With DFT-PBE, we obtain for Mg3Mn2In (space group Fd-3m, No. 227) a unit-cell volume (Z = 16) of 1932 Å³.
With r²SCAN+rVV10, we obtain for Ba2Sr4Sb3O2 (space group I4/mmm) a unit-cell volume of 691.5 Å³ and a number of formula units Z of 2.
With AM05, we obtain for ZnTe a unit-cell volume of 225.7 Å³, a number of atoms in the cell of 8 and a volume per atom of 28.21 Å³.
With DFT-PBE, we obtain for jeppeite (K2Ti6O13) (space group C2/m) a unit-cell volume (Z = 2) of 547.3 Å³.